Calculated properties

tetragonal Hf5Sn3H8 (No. 123) / r2SCAN / magnetic moment per formula unit: 0.00 μB
tetragonal CdFeS2 (No. 122) / r2SCAN / magnetic moment per formula unit: 0.00 μB
SnGeSeS (P63mc) / r2SCAN+rVV10 / magnetic moment per formula unit: 0.00 μB
tetragonal TaVO4 (No. 113) / LDA (remark: other calculations of this phase find no net moment) / magnetic moment per formula unit: 1.98 μB
monoclinic Na5ReO6 (No. 12) / r2SCANh / magnetic moment per formula unit: 0.00 μB
orthorhombic IrAsS (No. 29) / r2SCAN / magnetic moment per formula unit: 0.00 μB
cubic LuAuGe (No. 216) / r2SCAN / magnetic moment per formula unit: 0.00 μB
monoclinic ZrNbMoS5 (No. 7) / r2SCAN+rVV10 / magnetic moment per formula unit: 0.00 μB
monoclinic CAsOF7 (No. 8) / r2SCAN+rVV10 / magnetic moment per formula unit: 0.00 μB
Li4Ni3O3F4 (I4/mmm) / r2SCAN+U / magnetic moment per formula unit: 0.00 μB
CsLiMoO4 (I-4) / r2SCAN / magnetic moment per formula unit: 0.00 μB
orthorhombic RbFeZnP2 (No. 66) / r2SCAN / magnetic moment per formula unit: 0.00 μB
Li2LuAsS (P3m1) / r2SCAN / magnetic moment per formula unit: 0.00 μB
orthorhombic Pb2PtSn3O12 (No. 65) / r2SCAN+rVV10 / magnetic moment per formula unit: 0.00 μB
orthorhombic Sr2TiSiO6 (No. 19) / r2SCAN+rVV10 / magnetic moment per formula unit: 0.00 μB
Cr3ReB8 (Pm) / r2SCAN / magnetic moment per formula unit: 0.00 μB
tetragonal LiVCl4 (No. 109) / r2SCAN (remark: another spin order may be lower) / magnetic moment per formula unit: 2.00 μB
tetragonal Ni3Ga4 (No. 123) / PBE / magnetic moment per formula unit: 0.00 μB
ZnSi2O5 (P21/c) / r2SCAN / magnetic moment per formula unit: 0.00 μB
orthorhombic ReIrAs4 (No. 18) / r2SCAN / magnetic moment per formula unit: 0.00 μB
rhombohedral KLiY2Ge2S6 (No. 148) / r2SCAN+rVV10 / magnetic moment per formula unit: 0.00 μB
Cu3VO4 (I-42m) / r2SCAN+rVV10 / magnetic moment per formula unit: 0.00 μB
tetragonal Mg2RhIrIn2 (No. 134) / LDA / magnetic moment per formula unit: 0.00 μB
trigonal YbHgI2 (No. 164) / r2SCAN / magnetic moment per formula unit: 0.00 μB